DFT results

With GGA-PBE, we obtain for BaSrHfZrO6 [No. 47] a unit cell volume of 146.4 Å³, a number of formula units Z of 1 and a volume per atom of 14.64 Å³.
Calculations on In3GaN4 [Pm-3m] with GGA-PBE yield a unit cell volume of 99.02 Å³ and a number of atoms in the cell of 8.
With PET-OMAD-S (machine-learned potential), we obtain for Cd5MgS4Se2 [No. 164] a cell volume (12 atoms) of 242.6 Å³ and a volume per atom of 20.21 Å³.
With r²SCAN, we obtain for KOH·2H2O [Pmm2] a unit-cell volume of 80.64 Å³ and a number of atoms in the cell of 9.